First-principles data

GeB4O7 (space group Pmn21) by r²SCAN -> frequency of the most intense Raman mode 202 cm⁻¹, percentage of the total Raman spectral area in the strongest line 25, absolute Raman efficiency of the dominant peak 66 ×10⁻⁹ per cm per sr, summed Raman efficiency ΣS_i (all peaks) 260 ×10⁻⁹ per cm per sr, average electronic dielectric constant 3.52